First-principles data

* CsNiCl3 (P63/mmc): DFT (PBE) unit cell volume (Z = 2) 282.3 Å³
* Al4BAs3Sb2 (Cm): HSEsol+SOC volume of the conventional unit cell (20 atoms) 453.1 Å³
* LaIr2 (Fd-3m): MACE-MPA-0 (machine-learned potential) volume of the unit cell 465.8 Å³, number of atoms in the cell 24
* AuS<sub>2</sub>Cl (C222<sub>1</sub>): HSE06+D3 cell volume V (Z = 4) 403.2 Å³, volume per atom 25.20 Å³
* GaAlP<sub>2</sub> (R3m): DFT (PBE) unit-cell volume (hexagonal axes) 253.4 Å³, number of formula units Z 3
* Nb<sub>3</sub>VPt<sub>6</sub>Zn<sub>2</sub> (I4mm): r2SCAN meta-GGA unit cell volume 363.6 Å³, number of atoms in the cell 24, volume per atom 15.15 Å³
* SrNiAuZn<sub>2</sub> (Cmcm): MACE-MPA-0 (machine-learned potential) unit-cell volume 401.9 Å³, number of formula units Z 4
* YScSi2O7 (C2/m): MACE-MPA-0 (machine-learned potential) cell volume V 552.8 Å³, number of formula units Z 4
* ScMoO<sub>4</sub> (P2/c): r2SCAN0 unit cell volume (Z = 2) 132.5 Å³, volume per atom 11.04 Å³
* A15 Ta3Au (Pm-3n): DFT (PBEsol) conventional cell volume 138.7 Å³, number of atoms in the cell 8
* Y13HfGe7Se7 (C2): HSE06 hybrid DFT volume of the conventional unit cell 2725 Å³, number of formula units Z 4
* SrTiNi<sub>2</sub>Sb<sub>2</sub> (R3m): DFT (PBE) unit-cell volume (hexagonal axes) 390.7 Å³, number of formula units Z 3, volume per atom 21.70 Å³